Calculations on a film of Cd(0001) on Al$_2$O$_3$(100) (β-gallia type) with r²SCAN+rVV10 yield an equilibrium interfacial distance d$_0$ of 3.18 angstrom.
With HSE06, we obtain for Al2S3 (space group C2/m) a calculated smallest direct band-gap energy E$_g$,dir of 2.72 eV and a calculated band gap in the presence of spin-orbit coupling of 2.65 eV. When Al2S3 (wurtzite) is measured, the band gap is 4.1 eV (298 K). When Al2S3 (α, P61) is measured, the band gap is 4.1 eV (300 K).
Calculations on indium substituting for cadmium ($\mathrm{In_{Cd}}$) in chalcopyrite CdGeAs$_2$ (space group I$\bar{4}$2d) (under the most favorable growth conditions for the defect) with r²SCAN+rVV10 with HSE06 band edges yield an energy of formation for net charge +1 with the electron chemical potential at the VBM of -0.13 eV and an energy of formation for net charge 0 with the electron chemical potential at the VBM of 0.38 eV.
With r²SCAN+rVV10, we obtain for Br4 Cl2 Cs2 Re1 (space group C2/m) an energy separation to the next valence band of the same spin of 0.03 eV.
With HSE06, we obtain for Ca1 Fe1 Ni1 O6 Sm1 (space group Pc) a mean atomic volume of 10.8 Å3/atom.
With r2SCAN, we obtain for Cr1 Mo3 Ru2 (space group R$\bar{3}$m) (+2.4% equibiaxial strain in (11$\bar{2}$0)) a c-axis length of 12.22 angstrom, a ρ$_{calc}$ of 9.975 g/cm³, an average nearest-neighbor distance ⟨d$_{NN}$⟩ of 2.632 angstrom, a d$_{min}$(Cr–first shell) of 2.497 angstrom, a longest Cr–neighbour distance in the first coordination sphere of 2.524 angstrom and a strain perpendicular to the (11$\bar{2}$0) plane of -1.850 %.
With r2SCAN, we obtain for TaPd2Pt4 (space group C2/m) an imaginary part of the dielectric constant due to interband transitions at 3 eV of 22 and an imaginary part of the dielectric constant due to interband transitions at 5 eV of 7.5.
With r2SCAN, we obtain for K1 O3 (space group I4/mcm) a mean force-constant self-term for K of 38 N/m and a mean force-constant self-term for O of 260 N/m.